Simulation summary

- orthorhombic SnHf$_2$SiO$_8$ (Imm2): GGA-PBE unit-cell volume 548.7 Å³, number of atoms in the cell 48, volume per atom 11.43 Å³